First-principles data

| Crystal | Space group | Case | Theory | Result |
|---|---|---|---|---|
| CaLaY2In4 | R-3m | - | r2SCAN meta-GGA | energy above the hull (EAH) 30 meV atom⁻¹; cohesive energy of the solid 3.58 eV atom⁻¹; N(E$_F$) 0.47 per eV per atom; γ$_{band}$ 8.96 mJ/(mol K²); D$_{calc}$ 6.02 g/cc |
| Ta3FeAl2C | Fd-3m | - | r2SCAN meta-GGA | energy above the hull (EAH) 0.0 meV atom⁻¹; cohesive energy of the solid 6.74 eV atom⁻¹; N(E$_F$) 0.23 per eV per atom; γ$_{band}$ 3.85 mJ/(mol K²); D$_{calc}$ 11.39 g/cc; ΔE$_f$ with SOC -0.553 eV atom⁻¹ |
| Sc2Co3Ru | R-3m | - | r2SCAN meta-GGA | energy above the hull (EAH) 3 meV atom⁻¹; cohesive energy of the solid 5.08 eV atom⁻¹; N(E$_F$) 0.70 per eV per atom; γ$_{band}$ 9.90 mJ/(mol K²); D$_{calc}$ 7.02 g/cc |
| ScCuRhSi2 | F222 | - | PBEsol+DMFT | coefficient of the T-linear term in the electronic heat capacity 7.745 mJ/(mol K²) |
| Pr$_2$Mn$_3$Cu$_9$As$_7$ | P$\bar{6}$ | - | r2SCAN meta-GGA | energy above the hull (EAH) 31 meV atom⁻¹; N(E$_F$) 0.08 per eV per atom; γ$_{band}$ 4.2 mJ/(mol K²); D$_{calc}$ 7.57 g/cc; total magnetic moment μ$_{tot}$ excluding 4f electrons 4.84 μB per formula unit |
| CaMgPuN3 | P21/m | - | r2SCAN meta-GGA | energy above the hull (EAH) 60 meV atom⁻¹; cohesive energy of the solid 4.75 eV atom⁻¹; N(E$_F$) 0.17 per eV per atom; γ$_{band}$ 2.46 mJ/(mol K²); D$_{calc}$ 7.27 g/cc; ΔE$_f$ with SOC -1.237 eV atom⁻¹ |
| MgSnO$_3$ | R32 | - | DFT (PBEsol) | min. optical phonon freq. at Γ (imag. as negative) 194.1 cm-1; direction-averaged CLTE at 300 K 7.311 ×10⁻⁶ K⁻¹; thermodynamic Grüneisen parameter γ$_{th}$ at 300 K 1.252; C$_p$ at 300 K 95.30 J/(mol K); S_298.15 83.35 J/(mol K) |
| Ag$_2$CdSnTe$_2$Se$_2$ | Fmm2 | - | r2SCAN+rVV10 | vibrational entropy S$_{vib}$ at T = 50 K 88.8 J/(mol K); vibrational entropy S$_{vib}$ at T = 100 K 179.2 J/(mol K); vibrational entropy S$_{vib}$ at T = 200 K 300.0 J/(mol K); vibrational entropy S$_{vib}$ at T = 298 K 376.0 J/(mol K); vibrational entropy S$_{vib}$ at T = 600 K 513.6 J/(mol K); vibrational entropy S$_{vib}$ at T = 1000 K 615.2 J/(mol K) |
| Nb$_{12}$InSb$_3$ | Pmmm | - | r2SCAN meta-GGA | energy above the hull (EAH) 14 meV atom⁻¹; cohesive energy of the solid 5.73 eV atom⁻¹; N(E$_F$) 1.06 per eV per atom; γ$_{band}$ 40.0 mJ/(mol K²); D$_{calc}$ 8.95 g/cc; ΔE$_f$ with SOC -0.280 eV atom⁻¹ |
| NbPd$_2$ | Immm | - | PBEsol+DMFT | coefficient of the T-linear term in the electronic heat capacity 4.575 mJ/(mol K²) |
| Cs2Li2NbTe4 | C222 | - | r2SCAN+rVV10 | energy above the hull (EAH) 55 meV atom⁻¹; cohesive energy of the solid 3.40 eV atom⁻¹; N(E$_F$) 0.21 per eV per atom; γ$_{band}$ 4.41 mJ/(mol K²); D$_{calc}$ 4.49 g/cc; ΔE$_f$ with SOC -0.999 eV atom⁻¹ |
| SmNi2Si2 | I4/mmm | (100) face, 4.0 Å film | PBEsol+DMFT | coefficient of the T-linear term in the electronic heat capacity 14.315 mJ/(mol K²) |
| Y$_2$Pt$_5$Ga$_4$ | Fmmm | - | r2SCAN meta-GGA | energy above the hull (EAH) 110 meV atom⁻¹; cohesive energy of the solid 5.29 eV atom⁻¹; N(E$_F$) 0.39 per eV per atom; γ$_{band}$ 10.2 mJ/(mol K²); D$_{calc}$ 11.73 g/cc; ΔE$_f$ with SOC -0.908 eV atom⁻¹ |
| Co$_3$NiSe$_2$S$_6$ | C2/m | - | PBEsol+DMFT | coefficient of the T-linear term in the electronic heat capacity 19.78 mJ/(mol K²) |
| rocksalt CoC | - | - | PBEsol+DMFT | coefficient of the T-linear term in the electronic heat capacity 5.974 mJ/(mol K²) |
| LaCu9Al4 | I4/mcm | - | r2SCAN meta-GGA | energy above the hull (EAH) 0.0 meV atom⁻¹; cohesive energy of the solid 4.13 eV atom⁻¹; N(E$_F$) 0.44 per eV per atom; γ$_{band}$ 14.6 mJ/(mol K²); D$_{calc}$ 6.81 g/cc |